First-principles data

When Pd<sub>3</sub>S<sub>8</sub> in R-3, rhombohedral is calculated with DFT (r2SCAN), the unit-cell volume (hexagonal axes, 33 atoms) is 605.2 Å³.
We ran r2SCAN+rVV10 on tetragonal Heusler Rh<sub>2</sub>MnSb and found that its volume of the unit cell (Z = 2) is 121.0 Å³ and its volume per atom is 15.13 Å³.